LiCa3P2H [Pnma] | r²SCAN | ⟨V_Bader⟩(Li): 3.4 Å^3 | ⟨V_Bader⟩(Ca): 14.2 Å^3 | ⟨V_Bader⟩(P): 39.1 Å^3 | ⟨V_Bader⟩(H): 11.2 Å^3